Q: What does r²SCAN+rVV10 give for amorphous Si38Al27Ca19B16 oxynitride with 38% N (remark: a learned potential made the glass)?
A: The harmonic specific heat at 100 K is 0.253 kJ/(kg K), the harmonic specific heat at 150 K is 0.411 kJ/(kg K), the harmonic specific heat at 200 K is 0.545 kJ/(kg K), the harmonic specific heat at 250 K is 0.658 kJ/(kg K), the harmonic specific heat at room temperature is 0.750 kJ/(kg K) and the harmonic specific heat at 400 K is 0.886 kJ/(kg K).

Task: estimate the r²SCAN result for triclinic Li₄ReO₅ [P-1].
Answer: magnitude of the Re spin magnetic moment with spin-orbit coupling 0.39 μ_B and total spin moment M_spin with spin–orbit coupling (SOC) 0.96 μB per formula unit

Q: What does r²SCAN+rVV10 give for monoclinic CsNaSnBr₄ [P2₁/m]?
A: The Cs 5p orbital occupancy per atom is 6.0, the Cs 5p-band center vs. VBM (occupied states) is -7.40 eV, the Sn 5s orbital occupancy per atom is 1.9, the Sn 5s-band center vs. VBM (occupied states) is -4.85 eV, the Sn 5p orbital occupancy per atom is 1.5 and the Br 4p orbital occupancy per atom is 5.6.

Task: estimate the r²SCAN+rVV10 result for monoclinic In₆Se₇ [P2₁/m].
Answer: B/G 1.97, longitudinal sound velocity 3.39 km s⁻¹, shear sound velocity 1.87 km s⁻¹, average elastic wave velocity vm 2.08 km s⁻¹, Debye temperature 210 K and κL,min 0.46 W/(m·K)